* KSc(SO4)2 (C2/m, monoclinic): a photodiode's simulation (drift-diffusion, with HSE06's gap and AMSET on r2SCAN's bands) (remark: for evenly absorbed light, since the calculation absorbs none) photodiode f_3dB 0.20 GHz, saturation current density J_sat 56.3 A/cm²